Ho(OH)<sub>3</sub> (space group #176) by DFT (r2SCAN) -> band strength A of the most intense IR absorption 1320 km/mol, ΣI_IR 3008 km/mol, highest polar LO phonon frequency 3803 1/cm